DFT results

AlRuO4 [P21/c] was studied in r2SCAN + SOC, where its magnetic anisotropy constant equals 0.61 MJ/m³ and its magnetic anisotropy energy equals 0.22 meV per magnetic atom.
Y₃CuSi₃ [No. 12] was studied in r²SCAN, where its states at the Fermi level per eV per atom of its element (Y 4d) equals 0.47, its states at the Fermi level per eV per atom of its element (Cu 3d) equals 0.062 and its states at the Fermi level per eV per atom of its element (Si 3p) equals 0.13.
Within PET-OMat-S (machine-learned potential), a chlorine-for-selenium substitution in PtBi₂Se [No. 166] (substituted fraction x = 1/7) is found to have a substitution energy of -1.06 eV.
Within HSE, MgAs2 [Cmce] (on the lattice of MgP2) is found to have a calculated smallest direct gap of 0.781 eV.
Within r2SCAN shifted to the HSE06 gap + SOC, CsBiCdCl₆ [No. 149] is found to have an onset of direct absorption at 1 per μm of 3.90 eV, a calculated onset above band gap of 0.04 eV, an onset of direct absorption at 10 per μm of 3.91 eV, a direct absorption at 589 nm of 0.00 per μm and an efficiency of an ideal solar cell 0.5 μm thick by direct absorption of 0.1 %.
Within r2SCAN + SOC, holes in SrHgO2 [R-3m] is found to have a Seebeck coefficient at 300 K (doping 1e+18 per cm³) of 574 μV/K, a Seebeck coefficient at 300 K (doping 1e+19 per cm³) of 378 μV/K, a Seebeck coefficient at 300 K (doping 1e+20 per cm³) of 202 μV/K and a Seebeck coefficient at 300 K (doping 1e+21 per cm³) of 109 μV/K.
Within r²SCAN, ordered MgAl₀.₇₅Ga₀.₂₅AsO [No. 1] is found to have a formation energy of -1.58 eV per atom.
Ti₂SnAsTe₂ [No. 115] was studied in HSE06+D3(BJ), where its lowest optical phonon at the zone centre (negative if imaginary) equals 87.52 cm⁻¹.
Ti₃FeIr₂ [No. 123] was studied in r²SCAN, where its volume equals 14.4 Å³ per atom.
SnSiO4 [Cmmm] was studied in CAM-B3LYP, where its calculated band gap equals 7.39 eV.
Within optB88-vdW, Y₄CdPdAg₂ [No. 129] ((2+2) SL) (remark: doubtful: it includes the strain energy of another functional's geometry) is found to have a formation energy of -0.52 eV per atom.
Within a dielectric-dependent hybrid + SOC, the PbSn₀.₇₅Zr₀.₂₅O₃–LaInO₃ heterointerface on a (001) LaInO₃ substrate (remark: this method failed a lab check: barrier for electrons) is found to have an electron barrier from the first layer into the second of 0.915 eV.